Computed values

At the r²SCAN+rVV10 level, GaSe2 (P-1) (at 600 K) shows a median mean free path of heat-carrying phonons of 9.7 nm, a κ-weighted median phonon speed of 1.7 km s⁻¹ and a median τph (heat carriers) of 5.1 ps.
At the r²SCAN+rVV10 level, Cs2SiCl6 (Fm-3m) shows a calculated density of 3.28 g cm⁻³, a decomposition energy ΔEd (compound minus competing phases) of -15 meV atom⁻¹ and a cohesive energy Ec of 3.47 eV atom⁻¹.
At the r2SCAN level, a U2O2Cl5(110) slab (Cmmm, #65) (outermost layer Cl, subsurface UO) shows a surface energy per unit area of 0.07 J/m².
According to r²SCAN with the coupling to phonons, Nd2MgO3 (Immm, #71) (spin-orbit: if heavy) has a γ (r2SCAN, with SOC correction if any) of 1.48 mJ/(mol K²).
At the r²SCAN+U level, AgNi2F6 (P-1, #2) shows a net spin moment of 0.41 μB/atom.
At the r²SCAN with HSE06 band edges level, Mn on Li's site in beta-Li3PO4 (Pmn21) (site 4b at 0.25 0.33 0.5) (remark: further charges may be stable) shows a zero-phonon energy for hole capture at a centre of charge -1 of 6.08 eV, a relaxation energy for hole capture in charge state -1 of 2.08 eV, a vertical emission energy for radiative hole capture by the -1 state of 4.00 eV and an emission linewidth at 300 K for hole capture by the -1 charge state of 0.91 eV.
At the HSE06 + SOC level, p-type conduction in Bi10O12(SeO4)3 (C2, #5) (remark: The holes are so heavy that they may hop rather than move in bands, which the calculation assumes) shows a thermopower at 600 K for a doping level of 1e+18 cm⁻³ of 768 uV/K, a thermopower at 600 K for a doping level of 1e+19 cm⁻³ of 569 uV/K, a thermopower at 600 K for a doping level of 1e+20 cm⁻³ of 371 uV/K and a thermopower at 600 K for a doping level of 1e+21 cm⁻³ of 173 uV/K.
At the r2SCAN level, a Mg2VN3(111) slab (C2/c, #15) (outermost layer N, subsurface Mg2VN2) shows a surface energy per unit area of 1.49 J/m².
At the r2SCAN level, SrLa2Pd4Ge4 (Immm, #71) shows a 400–700 nm absorption cross section per volume of a sphere in water in the small-particle limit of 22 μm²/μm³ and a 700–1350 nm absorption cross section per volume of a sphere in water in the small-particle limit of 8.3 μm²/μm³.
At the r²SCAN+U level, Ca2Cu3O5 (Cmmm, #65) shows a calculated density of 4.94 g cm⁻³ and a decomposition energy ΔEd (compound minus competing phases) of 29 meV atom⁻¹.
According to r²SCAN+rVV10, Rb3Ba2NpS6 (C2/m, #12) has a hole effective mass mh* at 2° from [100] of 3.0 m₀ and an effective mass of holes at 2° to the ab-plane normal of 12 m₀.
According to r2SCAN, Fe3Co5 (Im-3m) has a L* (CIELAB colour) of 77, an a* coordinate in CIELAB color space of 0.00, a CIELAB b* (+ yellow, − blue) of 0.00 and a chroma in the CIE L*a*b* colour space of 0.00.
According to vdW-DF-C09, a nanosheet of Sn2PtS5Se (Cm, #8) (2-layer) (remark: doubtful) has a surface ionization potential (IP) of 6.17 eV.
According to r²SCAN+rVV10, with independent particles, Ag3Bi4O12 (Im-3, #204) has a 365 nm k value of the film of 0.92 and a 365 nm refractive index (RI) of the film of 1.73.
According to MACE-MPA-0 (machine-learned potential), PbNb2O6 (C2/m) has a lowest zone-center optical phonon frequency (negative if imaginary) of 50.76 cm⁻¹.
According to r²SCAN+U+rVV10, NaTl2TiCl6 (P-1, #2) has a minimum Ti–Cl interatomic distance of 2.41 Å, a minimum Na–Cl interatomic distance of 2.67 Å and a minimum Tl–Cl interatomic distance of 3.23 Å.
At the r²SCAN+rVV10 level, TlNbO3 (R3m) shows a volume per atom of 13.7 Å^3/atom.
According to PBEsol, Ni2Pd3 (P4/nmm, #129) has a volume per atom of 13.0 Å^3/atom.
According to r2SCAN, Sr2SnO2Se2 (C2/m, #12) (T = 600 K) has a cubic anharmonic force as a percentage of the harmonic force at classical thermal displacements of 26, a 4ph percentage of the scattering rate of heat-carrying modes of 19 and a tunnelling contribution as a percentage of thermal conductivity of 11.
According to r²SCAN+rVV10, VMo2Se2Te4 (P3m1, #156) (keeping the HfMo2Se2Te4 lattice) has a net spin moment of 0.12 μB/atom.
According to r2SCAN, the (110) surface of (B4P5H20)(BF4) (P1, #1) has a surface energy per unit area of 0.03 J/m².
According to r²SCAN+rVV10, Fm-3m MgO(100) on F-43m SiC(110) has a work of separation W_sep of 1.85 J/m², a minimum interfacial distance of 1.74 Å and an interfacial dipole of -2.40 eV.
According to HSE06, Na5NbS4Cl2 (Amm2, #38) has a calculated energy band gap of 3.20 eV.
At the r2SCAN level, CaSn2S3 (P-3m1, #164) shows a valence-band hole effective mass within the ab plane of 0.22 m₀ and a hole effective mass along the c axis of 0.27 m₀.